DFT results

* CsTa8Si8N20 (P-6m2): r2SCAN (remark: the magnetic order is undecided) total magnetic moment 1.72 μB per formula unit
* CoFe (Pm-3m): r2SCAN net magnetic moment per f.u. 4.84 Bohr magnetons
* barium copper selenide (Ba<sub>2</sub>Cu<sub>2</sub>Se<sub>3</sub>) (Pnma, #62): r2SCAN total magnetic moment per formula unit 0.00 μB
* cobalt tin silicide (CoSnSi<sub>2</sub>) (P2<sub>1</sub>/c, #14): r2SCAN magnetic moment per formula unit 0.00 μB
* TmBi<sub>2</sub>O<sub>4</sub>Cl (P4/mmm, #123): PBEsol (remark: other calculations of this phase find no net moment) net magnetic moment 2.0 μB per formula unit
* Bi<sub>2</sub>Si<sub>2</sub>O<sub>7</sub> (C2/m, #12): PBEsol net magnetic moment per f.u. 0.00 Bohr magnetons
* manganese beryllium phosphide (MnBe<sub>4</sub>P) (F-43m, #216): r2SCAN net moment per formula unit 0.00 μB
* scandium cobalt zinc silicide (Sc<sub>2</sub>Co<sub>5</sub>ZnSi<sub>2</sub>) (P4/mbm, #127): r2SCAN total magnetic moment 0.00 μB per formula unit
* scandium indium telluride (ScInTe<sub>3</sub>) (C2/m, #12): r2SCANh net magnetic moment 0.00 μB/formula unit
* alpha-quartz SiO<sub>2</sub> (P3<sub>2</sub>21, #154): HSE06 magnetic moment 0.00 μB/formula unit
* Ba5Sc2Nb3Te5 (I4/mmm): PBEsol magnetic moment per formula unit 0.00 μB
* Ag2SO4 (Fddd): LDA magnetic moment per formula unit 0.00 μB
* Th-Pd compound ThPd<sub>2</sub> (I4/mmm, #139): PBE net magnetic moment per f.u. 0.00 Bohr magnetons
* L21 Co<sub>2</sub>TiGa: HSEsol (remark: in its own antiferromagnetic order) magnetic moment 0.00 μB per formula unit
* LaTiTaN4 (Pbca): r2SCAN total magnetic moment 0.00 μB per formula unit
* CaWSbO<sub>6</sub> (C2/c, #15): r2SCAN+U total magnetic moment 0.00 μB per formula unit